Computed values

SnPt6Ta (P4/mmm) by optB88-vdW → unit cell volume (8 atoms) 132.2 Å³
Ge2ZrF8 (C2/m) by rev-vdW-DF2 → volume of the unit cell (22 atoms) 346.9 Å³
A15 Nb3Te by r2SCAN+rVV10 → conventional cell volume (Z = 2) 145.1 Å³
Au2Er (I4/mmm) by RPBE → unit cell volume (6 atoms) 128.5 Å³
Lu2RuAl (P4/mmm) by r²SCAN → unit cell volume 80.04 Å³, number of formula units Z 1
KSe8 (I-4m2) by PBEsol (remark: doubtful: it relaxed to a cell whose proportions differ from the given one's by over 8%) → cell volume 606.6 Å³, number of formula units Z 2
ordered BeSn0.5Ge0.5P2 (I-4) by r²SCAN → unit-cell volume 299.2 Å³, number of atoms in the cell 16
α-cristobalite SiO2 (P4_12_12) by BKS (force field) → volume of the unit cell (12 atoms) 158.1 Å³